## AgNa4At5 (R-3m, rhombohedral)
r2SCAN+rVV10 results
unit-cell volume (hexagonal axes, 30 atoms): 1035 Å³

## La4AlCl3 (Pm-3m)
r2SCAN+rVV10 results
volume of the conventional unit cell (8 atoms): 213.7 Å³
volume per atom: 26.71 Å³